## LiF
MS2 results
E_form: -2.9 eV/atom
observed: formation enthalpy = -616 kJ/mol (298 K)

## MgCd3Se3Te in Amm2
GGA-PBEsol results
E_form: -0.7 eV/atom

## CaRh₂IrC in P4/mmm
r²SCAN results
E_form: -0.2 eV/atom

## Ca₂MgPuO₆ in P2₁/c
r²SCAN results
E_form: -3.0 eV/atom

## ScPd₃Si₂ in C2/m
r²SCAN results
E_form: -0.8 eV/atom

## RbBS₂ in R3̄c
r²SCAN+rVV10 results
E_form: -1.0 eV/atom

## Sr3CaPt2Pd in R3m
PET-OMat-S (machine-learned potential) results
E_form: -0.7 eV/atom

## (ClO2)BF4 in Cc
r²SCAN+rVV10 results
E_form: -1.7 eV/atom